Task: estimate the DFT (PBEsol) result for Nb3Ni2Si4Ta in Cm.
Answer: E_form -0.78 eV atom⁻¹

Task: estimate the PBEsol+DMFT at 600 K, paramagnetic result for MgPd8 in I4/mmm (double counting: following, bands: pbesol, kelvin: 600).
Answer: DMFT bandgap Eg in the PM phase 0.0 eV, correlation-induced mass enhancement calculated with DMFT 1.10, DMFT electronic specific heat coefficient per formula unit 19.2 mJ/(mol K²), largest long-time local moment (z component, paramagnetic DMFT) 0.07 μB and largest unscreened (instantaneous) local moment along one axis within DMFT 0.62 μB